Calculated properties

MACE-MPA-0 (machine-learned potential) gives Ti4FeAu3 intermetallic (P4/mmm, #123) a volume of the conventional unit cell of 129.2 Å³ and a number of formula units Z of 1. r2SCAN meta-GGA predicts that sodium silver oxide (Na3AgO2) (Ibam, #72) has a volume of the conventional unit cell (24 atoms) of 346.6 Å³. MACE-MPA-0 (machine-learned potential) gives lanthanum ruthenium indium silicide (La2Ru6InSi3) (Pmm2, #25) (remark: doubtful: it relaxed to a cell whose proportions differ from the given one's by over 8%) a volume of the conventional unit cell (12 atoms) of 219.3 Å³. r2SCAN meta-GGA predicts that cesium lithium vanadium iodide (Cs2LiVI6) (P-3m1, #164) has a volume of the conventional unit cell (Z = 1) of 402.1 Å³ and a volume per atom of 40.21 Å³. PET-OMat-S (machine-learned potential) predicts that In4S4TeSe (P1) has a volume of the conventional unit cell of 252.9 Å³, a number of atoms in the cell of 10 and a volume per atom of 25.29 Å³. HISS predicts that titanium indium oxide (Ti6In2O) (P-3m1, #164) has a volume of the conventional unit cell (Z = 1) of 142.4 Å³ and a volume per atom of 15.82 Å³. DFT (PBEsol) gives titanium iridium silicide (TiIrSi2) (P2_1/m, #11) a volume of the conventional unit cell (8 atoms) of 111.9 Å³. r2SCAN meta-GGA gives thorium platinum germanide (ThPtGe) (P6_3mc, #186) a volume of the conventional unit cell of 131.1 Å³ and a number of atoms in the cell of 6. DFT-LDA predicts that indium aluminum selenide (InAlSe3) (R3c, #161) has a volume of the conventional unit cell (hexagonal axes) of 662.4 Å³ and a number of formula units Z of 6. optB88-vdW predicts that tin platinum sulfide (SnPt2S6) (P-31m, #162) has a volume of the conventional unit cell (9 atoms) of 193.9 Å³. r2SCAN meta-GGA predicts that zirconium zinc carbide (Zr3ZnC2) (P6_3/mmc, #194) has a volume of the conventional unit cell (12 atoms) of 189.5 Å³. r2SCAN meta-GGA predicts that rubidium lutetium indium fluoride (RbLuInF7) (P6_3, #173) has a volume of the conventional unit cell (Z = 2) of 320.2 Å³.